{"compound": "InBiBa2Se5", "space_group": "Cmc21", "method": "PBEsol", "formation energy [eV per atom]": -1.23}
{"compound": "WTiSe3Te", "space_group": "P-3m1", "method": "SevenNet-l3i5 (machine-learned potential)", "remark": "doubtful: it includes the strain energy of another functional's geometry", "formation energy [eV per atom]": -0.68}
{"compound": "Na4Zn2TiSnS2Se6", "space_group": "Cm", "method": "r²SCAN", "formation energy [eV per atom]": -1.03}
{"compound": "Al5P3As2", "space_group": "C2", "method": "HSE06", "formation energy [eV per atom]": -0.69}
{"compound": "PdSbTe", "space_group": "P213", "method": "r²SCAN", "formation energy [eV per atom]": -0.37}
{"compound": "Ga5In2N7", "space_group": "I-4m2", "method": "PBEsol", "formation energy [eV per atom]": -0.38}
{"compound": "Cr2AgPmO8", "space_group": "I-4m2", "method": "r²SCAN", "formation energy [eV per atom]": -2.10}
{"compound": "cesium tin bromide", "space_group": "I4/mcm", "method": "LDA", "formation energy [eV per atom]": -1.51}
{"compound": "copper aluminum disulfide", "space_group": "P-4m2", "method": "r²SCAN+rVV10", "formation energy [eV per atom]": -0.96}
{"compound": "K4RaCl6", "space_group": "Cmcm", "method": "r²SCAN+rVV10", "formation energy [eV per atom]": -2.44}
{"compound": "FeBaBr4", "space_group": "I4122", "method": "r²SCAN+U+rVV10", "formation energy [eV per atom]": -1.61}
{"compound": "CuZr2C", "space_group": "Cmcm", "method": "r²SCAN", "formation energy [eV per atom]": -0.57}